SnCs₂ICl₅ [I4mm] | r2SCAN+rVV10 | volume of the unit cell (Z = 2) 594.0 Å³
WNF [P3̄] | r²SCAN | cell volume (72 atoms) 855.4 Å³
WSSe [R3m] | LDA | cell volume (hexagonal axes) 163.3 Å³ | number of formula units Z 3 | volume per atom 18.14 Å³
YTmO₂BrCl [P3m1] | r2SCAN+D4 | unit cell volume (12 atoms) 236.8 Å³ | volume per atom 19.73 Å³
hexagonal iron monogermanide | HSE06 | unit cell volume 93.68 Å³ | number of atoms in the cell 6
AlZnNi₄Hf₂ [P3̄m1] | M06-SX | conventional cell volume 112.6 Å³ | number of atoms in the cell 8 | volume per atom 14.08 Å³
CdKRbTe [F4̄3m] | LDA | volume of the unit cell 546.1 Å³ | number of atoms in the cell 16
beta-Sn3N4 [P63/m] | PBEsol+D3 | cell volume (Z = 2) 236.0 Å³